DFT results

Calculations on Pt₂GeSi [Pmma] with DFT-PBE yield a unit-cell volume of 125.1 Å³, a number of atoms in the cell of 8 and a volume per atom of 15.64 Å³.

With DFT (r2SCAN), we obtain for La₂Ag₃Ga₅ [Ibam] a unit-cell volume (Z = 4) of 832.4 Å³.

With DFT (r2SCAN), we obtain for Zr₆ZnGa [P4/mmm] a unit-cell volume of 163.9 Å³, a number of formula units Z of 1 and a volume per atom of 20.49 Å³.

Calculations on orthorhombic europium trifluoride with DFT-PBE yield a unit-cell volume (16 atoms) of 211.4 Å³.

Calculations on Hg₃AsSe₄I [P6₃mc] with r2SCAN+D4 yield a unit-cell volume of 574.9 Å³ and a number of formula units Z of 2.

Calculations on GaHBr [Immm] with GAM yield a unit-cell volume of 355.8 Å³ and a number of atoms in the cell of 12.

With SevenNet-l3i5 (machine-learned potential), we obtain for Ti₇NbN₈ [C2/m] a unit-cell volume of 313.3 Å³ and a number of atoms in the cell of 32.

With RPBE, we obtain for TiMoN₂ [P6₃/mmc] a unit-cell volume (8 atoms) of 80.82 Å³ and a volume per atom of 10.10 Å³.

With DFT (r2SCAN), we obtain for PtCu₂₂Au₄ [F4̄3m] a unit-cell volume of 1366 Å³ and a number of atoms in the cell of 108.

With vdW-DF2, we obtain for γ'-molybdenum monocarbide a unit-cell volume (8 atoms) of 89.60 Å³.

With HISS, we obtain for Pt3Te2 [R32] a unit-cell volume (hexagonal axes, 15 atoms) of 312.7 Å³.

With r2SCAN+rVV10, we obtain for CsLiGeF₆ [P312] a unit-cell volume of 146.5 Å³ and a number of atoms in the cell of 9.